Calculated properties

When Ir1 Rh1 Sn2 Ta2 in Pm is calculated with DFT (r2SCAN), the elastic shear modulus is 79.8 GPa, the modulus of elasticity is 210 GPa, the transverse contraction ratio is 0.31, the ρ_calc is 12.6 g/cm³, the inverse volume compressibility is 189 GPa and the elastic anisotropy index Aᵁ is 0.04. When Ca2 Ni1 O4 in I4/mmm is calculated with DFT (r2SCAN), the elastic shear modulus is 73 GPa and the modulus of elasticity is 186 GPa.